DFT results

| crystal | symmetry | functional | remark | result |
|---|---|---|---|---|
| InTe2 | No. 14 | r2SCAN+rVV10 | - | magnetic moment per formula unit 0.00 μB |
| Sc2Ga4O9 | No. 165 | HSE06 | - | total magnetic moment 0.00 μB per formula unit |
| Mg3P2 | No. 164 | r2SCAN+rVV10 | - | magnetic moment 0.00 μB/formula unit |
| MnGaSn2S5 | Cmc21 | r2SCAN+rVV10 | - | net magnetic moment per f.u. 0.00 μ_B |
| GeSb2O5 | Cmc21 | r2SCAN+rVV10 | - | total magnetic moment 0.00 μB per formula unit |
| Ba4In2F | I4/mmm | r²SCAN | - | total magnetic moment 0.00 μB per formula unit |
| MnAu2(CN)8·8H2O | No. 2 | r2SCAN+rVV10 | - | net magnetic moment per f.u. 5.00 μ_B |
| NaMg2InTe4 | No. 31 | r2SCAN+rVV10 | - | total magnetic moment 0.00 μB/formula unit |
| Si4O5(PO4)2 | No. 1 | r²SCAN | - | magnetic moment per formula unit 0.00 μB |
| RbTlTa2O6 | No. 74 | r²SCAN | - | total spin moment 0.00 μB per formula unit |
| TmCoB | No. 129 | r²SCAN | 4f moments left out | total magnetic moment 0.00 μB/formula unit |
| Li5SrYbBi3 | No. 107 | r2SCAN+rVV10 | - | net moment 0.00 μB/formula unit |
| CsRbCr2Cl6 | Cc | r2SCAN+rVV10 | - | net moment per formula unit 0.00 μB |
| GdRhAg12 | No. 226 | PBE+U | another spin order may be lower | total magnetic moment 7.35 μB per formula unit |
| VCu3 | No. 221 | WC | another spin order may be lower | total spin moment 2.98 μB per formula unit |
| HfGe2N4 | P63/mmc | r²SCAN | - | total spin moment 0.00 μB per formula unit |
| TaNb2Cr2N5 | No. 44 | r2SCAN+rVV10 | another spin order may be lower | total magnetic moment 5.19 μB per formula unit |
| Tl2SiF6 | No. 225 | r²SCAN | - | net magnetic moment 0.00 μB per formula unit |
| PbThSe | P4/nmm | r²SCAN | - | magnetic moment 0.00 μB per formula unit |
| V5Si3 | P63/mcm | PBE | doubtful | magnetic moment per formula unit 0.00 μB |
| KLiSi2 | No. 15 | r²SCAN | - | total magnetic moment 0.00 μB per formula unit |
| NpB2C | No. 166 | r²SCAN | - | total magnetic moment 0.00 μB per formula unit |
| ScNi3Ge2 | No. 194 | r²SCAN | - | total magnetic moment per formula unit 0.00 μB |
| MnPtNi2 | No. 123 | r²SCAN | - | net magnetic moment 5.43 μB/formula unit |
| MnAl | No. 123 | PBEsol+SOC | other calculations of this phase find no net moment | net magnetic moment per f.u. 2.26 μ_B |
| GdSnO | No. 12 | PBEsol | - | magnetic moment 0.00 μB/formula unit |
| VCr5Ir6 | Immm | r²SCAN | - | total magnetic moment 0.00 μB/formula unit |
| Ni2ZrTiO6 | No. 146 | r²SCAN | another spin order may be lower | magnetic moment 4.0 μB/formula unit |
| KFeTe2O6 | No. 186 | r²SCAN | another spin order may be lower | total spin moment 5.0 μB/formula unit |
| Hg4CdSe5 | I-4m2 | r2SCAN+rVV10 | - | magnetic moment per formula unit 0.00 μB |
| FeRh2In | Fm-3m | PBEsol | - | total magnetic moment per formula unit 4.25 μB |
| MnInAl2 | I4/mmm | r²SCAN | - | net moment per formula unit 0.00 μB |